| formula | space group | theory | result |
|---|---|---|---|
| Sc5YN6 | P4/mmm | PBEsol | shear modulus (Hill average) 153.8 GPa; Young's modulus (Hill average) 367.4 GPa; elastic constant C11 405.4 GPa; elastic constant C12 94.47 GPa; elastic constant C13 99.68 GPa; elastic constant C33 405.6 GPa |
| tetragonal Pd4SnSb | P4mm, no. 99 | HSE06 | formation energy -0.63 eV per atom |